First-principles data

Within r2SCAN, PtPb₂SeS₂ (C2/c, monoclinic) is found to have a unit cell volume (Z = 4) of 575.3 Å³.
CuPt₂Ti (I4/mmm, tetragonal) was studied in r2SCAN, where its unit cell volume equals 113.8 Å³ and its number of formula units Z equals 2.
Within HSEsol, ScYSi (P4/nmm, tetragonal) is found to have a unit cell volume (6 atoms) of 133.5 Å³.
Within PBEsol, ZnBeS₂ (P3m1, trigonal) is found to have a unit cell volume (4 atoms) of 66.60 Å³ and a volume per atom of 16.65 Å³.
Within rSCAN, Al₂O₃ (P6₃/mmc, hexagonal) is found to have a unit cell volume of 89.66 Å³ and a number of formula units Z of 2.
AlCd₃Pt₃As (Pmm2, orthorhombic) was studied in PBEsol, where its unit cell volume equals 135.7 Å³, its number of atoms in the cell equals 8 and its volume per atom equals 16.97 Å³.
Within r2SCAN, Au₂SrBa₄O₈ (I4/mmm, tetragonal) is found to have a unit cell volume of 511.8 Å³ and a number of atoms in the cell of 30.
Hf2GaN (P63/mmc) was studied in PET-MAD-S 1.6 (machine-learned potential), where its unit cell volume equals 123.9 Å³, its number of formula units Z equals 2 and its volume per atom equals 15.48 Å³.
Within r2SCAN+rVV10, VPtSbS₆ (P1̄, triclinic) is found to have a unit cell volume of 368.6 Å³ and a number of atoms in the cell of 18.
Within PBE, VCs₃Se₄ (I4̄3m, cubic) is found to have a unit cell volume of 660.2 Å³ and a number of atoms in the cell of 16.
Within r2SCAN, Cd₂BeS₃ (Cmc2₁, orthorhombic) is found to have a unit cell volume of 503.9 Å³ and a number of formula units Z of 4.
Within PBE, NaBiTi2O6 (R3) is found to have a unit cell volume (hexagonal axes, 30 atoms) of 364.4 Å³.
La2NiIrZn4 (Amm2) was studied in r2SCAN, where its unit cell volume equals 306.7 Å³ and its number of atoms in the cell equals 16.
Within r2SCAN, PdIrBa₂O₆ (Fm3̄m, cubic) (remark: not the ground state) is found to have a unit cell volume of 556.6 Å³ and a number of atoms in the cell of 40.
Within r2SCAN, NaKS (P4/nmm, tetragonal) is found to have a unit cell volume of 154.7 Å³ and a number of formula units Z of 2.
MnPbO₃ (P6₃/mmc, hexagonal) was studied in r2SCAN, where its unit cell volume equals 127.7 Å³ and its number of atoms in the cell equals 10.
Within PBEsol, CdAg₂GeTe₄ (I4̄2m, tetragonal) is found to have a unit cell volume (16 atoms) of 499.9 Å³.
Tm2Zn17 (R-3m) was studied in r2SCAN, where its unit cell volume (hexagonal axes, Z = 3) equals 867.5 Å³.
Al₂LiAsS₂ (I4̄m2, tetragonal) was studied in r2SCAN, where its unit cell volume (12 atoms) equals 248.6 Å³.
HfW₂S₅Te (Cm, monoclinic) was studied in HSE06+D3, where its unit cell volume (18 atoms) equals 376.9 Å³.
C₁₈H₄Cl₄As₄S₄ (P1̄, triclinic) was studied in r2SCAN+D4, where its unit cell volume equals 546.6 Å³, its number of atoms in the cell equals 34 and its volume per atom equals 16.08 Å³.
BiSb3P4S4 (P1) was studied in rVV10, where its unit cell volume equals 326.3 Å³, its number of atoms in the cell equals 12 and its volume per atom equals 27.19 Å³.
C₂₀H₂₄N₄O₁₀ (P1̄, triclinic) was studied in PET-MAD-S 1.6+D3(BJ) (machine-learned potential), where its unit cell volume (Z = 2) equals 1066 Å³.
Within PBEsol, AlGa₂N₂P (P3m1, trigonal) is found to have a unit cell volume (12 atoms) of 164.0 Å³.